Simulation summary

Formula & Space group & Method & Sommerfeld coefficient γ in r2SCAN [mJ/(mol K²)] \\
\hline
Zr$_6$NbN$_8$ & Fm-3m & r2SCAN with the coupling to phonons & 20.72 \\
Ho4SnTe3 & I4/mmm & r2SCAN with the coupling to phonons & 9.66 \\
Pd$_5$Te & C2/m & r2SCAN with the coupling to phonons & 9.65 \\
HfCuSiAs & P4/nmm & r2SCAN with the coupling to phonons & 1.62 \\
Sc$_6$O$_5$N & Pmmm & r2SCAN with the coupling to phonons & 18.84 \\
CaSmAl$_4$ & F-43m & r2SCAN with the coupling to phonons & 10.22 \\
Zr$_3$GaO & Cmcm & r2SCAN with the coupling to phonons & 8.61 \\
Ti$_4$SiN$_3$ & P6$_3$/mmc & r2SCAN with the coupling to phonons & 12.99 \\
Ta$_2$Mo & I4/mmm & r2SCAN with the coupling to phonons & 11.82 \\
TiTcB$_2$ & Pnma & r2SCAN with the coupling to phonons & 5.43 \\